{"compound": "Ca2Co2Ga", "space_group": "Immm", "method": "r2SCAN + spin-orbit coupling", "orbital moments (spins along c, Co) [μB]": 0.080}